Computed values

Crystal; Symmetry; System; Theory; Calculated electronic band gap [eV]
BaIrPtGa2(100) slab; P4/nmm, #129; 4.4 Å thick film; HSE06 hybrid DFT; 0.00
Li4AlNbO6; C2, #5; -; HSE06 hybrid DFT; 5.36